Computed values

With r²SCAN+U, we obtain for Ti₂OF₅ (space group Imm2) a volume magnetization μ0M of 0.10 T.
Calculations on Y₁₀PtAl₃ (space group P6₃/mmc) with r2SCAN yield a volume magnetization μ0M of 0.064 T and a spin polarization ratio at the Fermi level of 4 %.